Formula, Symmetry, Case, Functional, Defect formation enthalpy ΔH_f [eV]
trigonal Pt5S2Se3Te5, P3m1, "neutral antisite Se on the Pt sublattice (SePt) (site 2 of 5), 60-atom host supercell, chemical potentials taken from the elemental phases", r2SCAN+D3(BJ), 1.81
cubic pyrochlore Ca2Nb2O7, -, "neutral O-site vacancy (VO), Wyckoff position 8a at (0.12, 0.12, 0.12), O-rich limit", r2SCAN, 5.30